At the r²SCAN+U level, rhombohedral nickel molybdenum fluoride NiMoF<sub>6</sub> [R-3, no. 148] shows a heat capacity C<sub>v</sub> at 50 K of 29.6 J/(mol K), a heat capacity C<sub>v</sub> at 100 K of 80.8 J/(mol K), a heat capacity C<sub>v</sub> at 200 K of 140.0 J/(mol K), a heat capacity C<sub>v</sub> at 298 K of 166.4 J/(mol K), a heat capacity C<sub>v</sub> at 600 K of 189.6 J/(mol K) and a heat capacity C<sub>v</sub> at 1000 K of 196.0 J/(mol K). According to r2SCAN meta-GGA, SrSc2O4 [Cmcm] has a heat capacity C<sub>v</sub> at 50 K of 14.0 J/(mol K), a heat capacity C<sub>v</sub> at 100 K of 51.1 J/(mol K), a heat capacity C<sub>v</sub> at 200 K of 111.3 J/(mol K), a heat capacity C<sub>v</sub> at 298 K of 139.3 J/(mol K), a heat capacity C<sub>v</sub> at 600 K of 164.5 J/(mol K) and a heat capacity C<sub>v</sub> at 1000 K of 170.8 J/(mol K). According to r2SCAN meta-GGA, orthorhombic CaP<sub>6</sub>N<sub>12</sub>H<sub>4</sub> [Cmce, no. 64] has a heat capacity C<sub>v</sub> at 50 K of 23 J/(mol K), a heat capacity C<sub>v</sub> at 100 K of 80 J/(mol K), a heat capacity C<sub>v</sub> at 200 K of 198 J/(mol K), a heat capacity C<sub>v</sub> at 298 K of 288 J/(mol K), a heat capacity C<sub>v</sub> at 600 K of 435 J/(mol K) and a heat capacity C<sub>v</sub> at 1000 K of 501 J/(mol K). According to r²SCAN+rVV10, Cu2Ga2Te3Se [C2] has a heat capacity C<sub>v</sub> at 50 K of 76.8 J/(mol K), a heat capacity C<sub>v</sub> at 100 K of 141.6 J/(mol K), a heat capacity C<sub>v</sub> at 200 K of 181.6 J/(mol K), a heat capacity C<sub>v</sub> at 298 K of 191.2 J/(mol K), a heat capacity C<sub>v</sub> at 600 K of 197.6 J/(mol K) and a heat capacity C<sub>v</sub> at 1000 K of 198.4 J/(mol K). According to r²SCAN+rVV10, orthorhombic barium magnesium telluride BaMgTe<sub>2</sub> [Pnma, no. 62] has a heat capacity C<sub>v</sub> at 50 K of 54.0 J/(mol K), a heat capacity C<sub>v</sub> at 100 K of 80.0 J/(mol K), a heat capacity C<sub>v</sub> at 200 K of 93.6 J/(mol K), a heat capacity C<sub>v</sub> at 298 K of 96.8 J/(mol K), a heat capacity C<sub>v</sub> at 600 K of 99.2 J/(mol K) and a heat capacity C<sub>v</sub> at 1000 K of 99.6 J/(mol K). According to r²SCAN+rVV10, Sr2Ca3As4 [P21/c] has a heat capacity C<sub>v</sub> at 50 K of 80.1 J/(mol K), a heat capacity C<sub>v</sub> at 100 K of 160.2 J/(mol K), a heat capacity C<sub>v</sub> at 200 K of 204.3 J/(mol K), a heat capacity C<sub>v</sub> at 298 K of 215.1 J/(mol K), a heat capacity C<sub>v</sub> at 600 K of 222.3 J/(mol K) and a heat capacity C<sub>v</sub> at 1000 K of 223.2 J/(mol K). At the r²SCAN+rVV10 level, monoclinic silicon diselenide (SiSe<sub>2</sub>) [P2<sub>1</sub>/c, no. 14] shows a heat capacity C<sub>v</sub> at 50 K of 24.6 J/(mol K), a heat capacity C<sub>v</sub> at 100 K of 41.1 J/(mol K), a heat capacity C<sub>v</sub> at 200 K of 58.8 J/(mol K), a heat capacity C<sub>v</sub> at 298 K of 66.0 J/(mol K), a heat capacity C<sub>v</sub> at 600 K of 72.3 J/(mol K) and a heat capacity C<sub>v</sub> at 1000 K of 73.8 J/(mol K). At the r2SCAN meta-GGA level, Ca2Al2O5 [Ima2] shows a heat capacity C<sub>v</sub> at 50 K of 12.6 J/(mol K), a heat capacity C<sub>v</sub> at 100 K of 54.0 J/(mol K), a heat capacity C<sub>v</sub> at 200 K of 123.3 J/(mol K), a heat capacity C<sub>v</sub> at 298 K of 162.9 J/(mol K), a heat capacity C<sub>v</sub> at 600 K of 204.3 J/(mol K) and a heat capacity C<sub>v</sub> at 1000 K of 216.9 J/(mol K). At the r²SCAN+rVV10 level, Cs2La2CeS6 [C2/m] shows a heat capacity C<sub>v</sub> at 50 K of 99 J/(mol K), a heat capacity C<sub>v</sub> at 100 K of 185 J/(mol K), a heat capacity C<sub>v</sub> at 200 K of 244 J/(mol K), a heat capacity C<sub>v</sub> at 298 K of 260 J/(mol K), a heat capacity C<sub>v</sub> at 600 K of 271 J/(mol K) and a heat capacity C<sub>v</sub> at 1000 K of 273 J/(mol K). At the r2SCAN meta-GGA level, rhombohedral Ba<sub>7</sub>Sn(BO<sub>3</sub>)<sub>6</sub> [R-3, no. 148] shows a heat capacity C<sub>v</sub> at 50 K of 144 J/(mol K), a heat capacity C<sub>v</sub> at 100 K of 301 J/(mol K), a heat capacity C<sub>v</sub> at 200 K of 464 J/(mol K), a heat capacity C<sub>v</sub> at 298 K of 557 J/(mol K), a heat capacity C<sub>v</sub> at 600 K of 698 J/(mol K) and a heat capacity C<sub>v</sub> at 1000 K of 755 J/(mol K). At the r2SCAN meta-GGA level, double perovskite strontium yttrium niobate (Sr2YNbO6) shows a heat capacity C<sub>v</sub> at 50 K of 39 J/(mol K), a heat capacity C<sub>v</sub> at 100 K of 99 J/(mol K), a heat capacity C<sub>v</sub> at 200 K of 171 J/(mol K), a heat capacity C<sub>v</sub> at 298 K of 204 J/(mol K), a heat capacity C<sub>v</sub> at 600 K of 236 J/(mol K) and a heat capacity C<sub>v</sub> at 1000 K of 244 J/(mol K). At the r²SCAN+rVV10 level, K4BaV2S8 [Ibam] shows a heat capacity C<sub>v</sub> at 50 K of 134 J/(mol K), a heat capacity C<sub>v</sub> at 100 K of 236 J/(mol K), a heat capacity C<sub>v</sub> at 200 K of 312 J/(mol K), a heat capacity C<sub>v</sub> at 298 K of 340 J/(mol K), a heat capacity C<sub>v</sub> at 600 K of 364 J/(mol K) and a heat capacity C<sub>v</sub> at 1000 K of 370 J/(mol K). At the r2SCAN meta-GGA level, BaZr2F10 [C2/c] shows a heat capacity C<sub>v</sub> at 50 K of 72 J/(mol K), a heat capacity C<sub>v</sub> at 100 K of 147 J/(mol K), a heat capacity C<sub>v</sub> at 200 K of 234 J/(mol K), a heat capacity C<sub>v</sub> at 298 K of 274 J/(mol K), a heat capacity C<sub>v</sub> at 600 K of 309 J/(mol K) and a heat capacity C<sub>v</sub> at 1000 K of 318 J/(mol K). At the r²SCAN+U level, tetragonal cesium titanium fluoride CsTiF<sub>4</sub> [P4/nmm, no. 129] shows a heat capacity C<sub>v</sub> at 50 K of 43.2 J/(mol K), a heat capacity C<sub>v</sub> at 100 K of 79.2 J/(mol K), a heat capacity C<sub>v</sub> at 200 K of 114.6 J/(mol K), a heat capacity C<sub>v</sub> at 298 K of 130.2 J/(mol K), a heat capacity C<sub>v</sub> at 600 K of 144.0 J/(mol K) and a heat capacity C<sub>v</sub> at 1000 K of 147.6 J/(mol K). At the r2SCAN meta-GGA level, α-terbium(III) sulfide (Tb2S3) shows a heat capacity C<sub>v</sub> at 50 K of 32.5 J/(mol K), a heat capacity C<sub>v</sub> at 100 K of 72.0 J/(mol K), a heat capacity C<sub>v</sub> at 200 K of 105.5 J/(mol K), a heat capacity C<sub>v</sub> at 298 K of 115.5 J/(mol K), a heat capacity C<sub>v</sub> at 600 K of 122.5 J/(mol K) and a heat capacity C<sub>v</sub> at 1000 K of 124.0 J/(mol K). At the r²SCAN+U level, triclinic magnesium manganese fluoride MgMnF<sub>5</sub> [P-1, no. 2] shows a heat capacity C<sub>v</sub> at 50 K of 23.8 J/(mol K), a heat capacity C<sub>v</sub> at 100 K of 65.8 J/(mol K), a heat capacity C<sub>v</sub> at 200 K of 119.0 J/(mol K), a heat capacity C<sub>v</sub> at 298 K of 142.8 J/(mol K), a heat capacity C<sub>v</sub> at 600 K of 165.2 J/(mol K) and a heat capacity C<sub>v</sub> at 1000 K of 170.8 J/(mol K).